{"compound": "Fe5O7", "space_group": "Cm", "method": "r²SCAN+U", "unit cell volume [Å³]": 234.7, "number of atoms in the cell": 24}
{"compound": "KS", "space_group": "P-6m2", "method": "DFT (PBEsol)", "cell volume V [Å³]": 118.1, "number of atoms in the cell": 4}